[r2SCAN+rVV10 with HSE06 band edges] Pnma TiSi(001) on P63mc MgTe(11-20) (remark: this method failed a lab check: a barrier's change between two metals on one substrate): electron barrier = 1.27 eV, hole barrier = 1.84 eV
[r2SCAN+rVV10 with HSE06 band edges] monolayer arsenene on Pd(111) (remark: this method failed a lab check: a barrier's change between two contacts, against spectra): electron barrier = 1.005 eV, hole barrier = 1.10 eV
[r2SCAN with HSE06 band edges] Ta5B6 on Si(111) (remark: this method failed its lab check): electron barrier = 0.57 eV, hole barrier = 0.55 eV
[r2SCAN with hybrid band edges] amorphous Ti0.6Hf0.4O2 on GaSb (remark: a learned potential made the glass; this method failed its lab check): electron barrier = 0.994 eV, hole barrier = 3.404 eV
[r2SCAN+rVV10 with HSE06 band edges] TaS₂(0001) (P6₃/mmc) on top of CdSiAs₂(110) (I-42d) (remark: this method failed a lab check: a barrier's change between two metals on one substrate): electron barrier = 1.05 eV, hole barrier = 0.40 eV
[r2SCAN with hybrid band edges] Ge₀.₉Hf₀.₁O₁.₂₂N₀.₅₂ on 4H-SiC (remark: a learned potential made the glass; this method failed a lab check: barrier for electrons): electron barrier = -0.118 eV
[r2SCAN+rVV10 with HSE06 band edges] LaMg₂(111) (Fd-3m) on top of CaAl₄O₇(100) (C2/c) (remark: this method failed a lab check: a barrier's change between two metals on one substrate): electron barrier = 0.67 eV, hole barrier = 5.21 eV
[r2SCAN with hybrid band edges] Y₀.₈Si₀.₂O₁.₃₇N₀.₁₅ on GaN (remark: a learned potential made the glass; this method failed a lab check: barrier for electrons): electron barrier = 1.944 eV